1. Nb3Ru4Zn (I4/mmm): r2SCAN spectral reflectance R(λ) at 450 nm 58 %, spectral reflectance R(λ) at 550 nm 60 %, spectral reflectance R(λ) at 633 nm 59 %, spectral reflectance R(λ) at 650 nm 59 %
2. Mg3Pd3In2 (Immm): r2SCAN spectral reflectance R(λ) at 450 nm 68 %, spectral reflectance R(λ) at 550 nm 72 %, spectral reflectance R(λ) at 633 nm 75 %, spectral reflectance R(λ) at 650 nm 75 %
3. ScNi5Ge2 (Immm): r2SCAN spectral reflectance R(λ) at 450 nm 50 %, spectral reflectance R(λ) at 550 nm 54 %, spectral reflectance R(λ) at 633 nm 61 %, spectral reflectance R(λ) at 650 nm 63 %
4. Y3Zn2Si3 (Cmcm): r2SCAN spectral reflectance R(λ) at 450 nm 46 %, spectral reflectance R(λ) at 550 nm 48 %, spectral reflectance R(λ) at 633 nm 43 %, spectral reflectance R(λ) at 650 nm 44 %
5. Ba4Ag (Pm-3m): r2SCAN spectral reflectance R(λ) at 450 nm 63 %, spectral reflectance R(λ) at 550 nm 52 %, spectral reflectance R(λ) at 633 nm 67 %, spectral reflectance R(λ) at 650 nm 69 %
6. IrCuB (Fdd2): r2SCAN spectral reflectance R(λ) at 450 nm 47 %, spectral reflectance R(λ) at 550 nm 49 %, spectral reflectance R(λ) at 633 nm 50 %, spectral reflectance R(λ) at 650 nm 51 %
7. Pt2TeSe (R3m): r2SCAN+rVV10 spectral reflectance R(λ) at 450 nm 58 %, spectral reflectance R(λ) at 550 nm 61 %, spectral reflectance R(λ) at 633 nm 54 %, spectral reflectance R(λ) at 650 nm 52 %
8. Mg5Rh4Ag (P4/mmm): r2SCAN spectral reflectance R(λ) at 450 nm 57 %, spectral reflectance R(λ) at 550 nm 63 %, spectral reflectance R(λ) at 633 nm 66 %, spectral reflectance R(λ) at 650 nm 66 %
9. ScZrRhZn (F-43m): r2SCAN spectral reflectance R(λ) at 450 nm 38 %, spectral reflectance R(λ) at 550 nm 36 %, spectral reflectance R(λ) at 633 nm 42 %, spectral reflectance R(λ) at 650 nm 46 %
10. Sc2RuAg3 (P4/mmm): r2SCAN spectral reflectance R(λ) at 450 nm 44 %, spectral reflectance R(λ) at 550 nm 53 %, spectral reflectance R(λ) at 633 nm 58 %, spectral reflectance R(λ) at 650 nm 58 %
11. CoAl2 (Fddd): r2SCAN spectral reflectance R(λ) at 450 nm 41 %, spectral reflectance R(λ) at 550 nm 42 %, spectral reflectance R(λ) at 633 nm 46 %, spectral reflectance R(λ) at 650 nm 46 %
12. TaPdPtCu (I-4m2): r2SCAN spectral reflectance R(λ) at 450 nm 51 %, spectral reflectance R(λ) at 550 nm 51 %, spectral reflectance R(λ) at 633 nm 49 %, spectral reflectance R(λ) at 650 nm 49 %